Sr2NiRuO6 (P4/mnc) by r²SCAN+U -> average Bader volume per Sr atom 15.6 Å³, average Bader volume per Ni atom 8.1 Å³, average Bader volume per Ru atom 9.0 Å³, average Bader volume per O atom 12.0 Å³
Sc₂ZrRu₃ (P4/mmm) by r2SCAN meta-GGA -> average Bader volume per Sc atom 10.1 Å³, average Bader volume per Zr atom 12.8 Å³, average Bader volume per Ru atom 22.3 Å³
Na2Li3CoO4 (Pnnm) by r²SCAN+U -> average Bader volume per Na atom 8.3 Å³, average Bader volume per Li atom 2.9 Å³, average Bader volume per Co atom 9.9 Å³, average Bader volume per O atom 17.3 Å³
MnTi₆S₁₂ (C2/m) by r2SCAN meta-GGA -> average Bader volume per Mn atom 10.9 Å³, average Bader volume per Ti atom 8.9 Å³, average Bader volume per S atom 24.9 Å³
Gd₆CoTe₂ (P-62m) by r²SCAN+rVV10 -> average Bader volume per Gd atom 23.4 Å³, average Bader volume per Co atom 28.0 Å³, average Bader volume per Te atom 37.1 Å³
NbPd₆In (P4/mmm) by r2SCAN meta-GGA -> average Bader volume per Nb atom 12.6 Å³, average Bader volume per Pd atom 16.2 Å³, average Bader volume per In atom 15.0 Å³
CsPbTaO4 (P21/m) by r²SCAN+rVV10 -> average Bader volume per Cs atom 34.2 Å³, average Bader volume per Pb atom 26.0 Å³, average Bader volume per Ta atom 11.8 Å³, average Bader volume per O atom 18.2 Å³
LuCd₂ (P6/mmm) by r2SCAN meta-GGA -> average Bader volume per Lu atom 17.8 Å³, average Bader volume per Cd atom 25.7 Å³
BaCrThN₄ (P2₁/m) by r2SCAN meta-GGA -> average Bader volume per Ba atom 26.3 Å³, average Bader volume per Cr atom 7.4 Å³, average Bader volume per Th atom 18.7 Å³, average Bader volume per N atom 16.7 Å³
ZrAu₆Al₂ (P-3m1) by r2SCAN meta-GGA -> average Bader volume per Zr atom 13.6 Å³, average Bader volume per Au atom 21.9 Å³, average Bader volume per Al atom 7.7 Å³
Ca₃Mg₂Ag (Cmmm) by r2SCAN meta-GGA -> average Bader volume per Ca atom 17.3 Å³, average Bader volume per Mg atom 39.6 Å³, average Bader volume per Ag atom 43.2 Å³
Y₂RuCu (Fm-3m) by r2SCAN meta-GGA -> average Bader volume per Y atom 15.4 Å³, average Bader volume per Ru atom 28.6 Å³, average Bader volume per Cu atom 20.8 Å³
AgCrZrS₄ (Imma) by r2SCAN meta-GGA -> average Bader volume per Ag atom 21.3 Å³, average Bader volume per Cr atom 10.0 Å³, average Bader volume per Zr atom 12.5 Å³, average Bader volume per S atom 25.0 Å³
Y₃GeN₂ (P6₃/mmc) by r2SCAN meta-GGA -> average Bader volume per Y atom 14.3 Å³, average Bader volume per Ge atom 30.0 Å³, average Bader volume per N atom 16.4 Å³
Cs2Dy2US6 (C2/m) by r²SCAN+rVV10 -> average Bader volume per Cs atom 37.4 Å³, average Bader volume per Dy atom 15.8 Å³, average Bader volume per U atom 19.6 Å³, average Bader volume per S atom 33.0 Å³
Na₂Bi₄O₇ (C2/c) by r2SCAN meta-GGA -> average Bader volume per Na atom 8.9 Å³, average Bader volume per Bi atom 27.4 Å³, average Bader volume per O atom 16.8 Å³
Ba₄PdIn (P2₁/m) by r2SCAN meta-GGA -> average Bader volume per Ba atom 35.6 Å³, average Bader volume per Pd atom 43.6 Å³, average Bader volume per In atom 62.2 Å³
Ca₂SnS (R-3m) by r²SCAN+rVV10 -> average Bader volume per Ca atom 14.3 Å³, average Bader volume per Sn atom 46.3 Å³, average Bader volume per S atom 32.1 Å³
Ca₃Au₃Al (C2/m) by r2SCAN meta-GGA -> average Bader volume per Ca atom 14.9 Å³, average Bader volume per Au atom 37.2 Å³, average Bader volume per Al atom 12.0 Å³
BiTeO₄F (C2/m) by r2SCAN meta-GGA -> average Bader volume per Bi atom 16.5 Å³, average Bader volume per Te atom 13.2 Å³, average Bader volume per O atom 17.6 Å³, average Bader volume per F atom 16.3 Å³
Sr₃Fe₂SnO₉ (P-3m1) by r²SCAN+U -> average Bader volume per Sr atom 15.6 Å³, average Bader volume per Fe atom 6.7 Å³, average Bader volume per Sn atom 9.1 Å³, average Bader volume per O atom 12.4 Å³
C₁₆H₁₄MnN₃O₄ (P-1) by r²SCAN+rVV10 -> average Bader volume per N atom 12.8 Å³, average Bader volume per H atom 6.3 Å³, average Bader volume per Mn atom 7.9 Å³, average Bader volume per C atom 9.7 Å³, average Bader volume per O atom 18.2 Å³
Ba₂Mg₄InGa₃ (P-4m2) by r2SCAN meta-GGA -> average Bader volume per Ba atom 29.9 Å³, average Bader volume per Mg atom 9.8 Å³, average Bader volume per In atom 40.5 Å³, average Bader volume per Ga atom 43.2 Å³
ZrPt2Zn2 (I4/mmm) by r2SCAN meta-GGA -> average Bader volume per Zr atom 13.3 Å³, average Bader volume per Pt atom 22.8 Å³, average Bader volume per Zn atom 12.5 Å³
PtB (P-3m1) by r2SCAN meta-GGA -> average Bader volume per Pt atom 17.4 Å³, average Bader volume per B atom 5.8 Å³
LiAg5Br6 (P3m1) by r²SCAN+rVV10 -> average Bader volume per Li atom 4.2 Å³, average Bader volume per Ag atom 21.9 Å³, average Bader volume per Br atom 34.9 Å³
YSc₁₂Al₃ (P4/mmm) by r2SCAN meta-GGA -> average Bader volume per Y atom 25.6 Å³, average Bader volume per Sc atom 18.6 Å³, average Bader volume per Al atom 37.3 Å³
VCr5Ir6 (Immm) by r2SCAN meta-GGA -> average Bader volume per V atom 8.6 Å³, average Bader volume per Cr atom 9.5 Å³, average Bader volume per Ir atom 17.9 Å³
CaNb₂Ga₄ (I4/mmm) by r2SCAN meta-GGA -> average Bader volume per Ca atom 13.2 Å³, average Bader volume per Nb atom 17.3 Å³, average Bader volume per Ga atom 20.0 Å³
CrCoGe (P6₃/mmc) by r2SCAN meta-GGA -> average Bader volume per Cr atom 10.4 Å³, average Bader volume per Co atom 12.3 Å³, average Bader volume per Ge atom 14.7 Å³
Ti8C3N3S2 (P-3m1) by r2SCAN meta-GGA -> average Bader volume per Ti atom 8.2 Å³, average Bader volume per C atom 12.8 Å³, average Bader volume per N atom 11.8 Å³, average Bader volume per S atom 18.2 Å³
KZn₂TlSb₂ (P-3m1) by r²SCAN+rVV10 -> average Bader volume per K atom 22.9 Å³, average Bader volume per Zn atom 20.8 Å³, average Bader volume per Tl atom 32.0 Å³, average Bader volume per Sb atom 40.7 Å³